compound  symmetry  theory  result
Rb3Tl7Bi4  C2/m  r²SCAN+rVV10  mean atomic volume 35.2 Å³/atom
Li<sub>3</sub>Mg<sub>3</sub>In<sub>2</sub>  R3m  r2SCAN meta-GGA  indium 5s occupation number per atom 1.5; centre of gravity of the occupied In 5s states with respect to the Fermi energy -5.81 eV; indium 5p occupation number per atom 3.8; centre of gravity of the occupied In 5p states with respect to the Fermi energy -2.04 eV
Sc2VInN  P4/mmm  r2SCAN meta-GGA  ε<sub>1</sub> at 633 nm 13; dielectric loss factor ε″ at 633 nm wavelength 21
Mg<sub>2</sub>TcN<sub>3</sub>  P-1  r²SCAN shifted to the HSE06 gap  n (λ = 589 nm, E at 39° to c) 2.98; n (λ = 589 nm, E at 55° to c) 3.42; real part of the refractive index at 589 nm with the electric field 17° off the a axis 4.03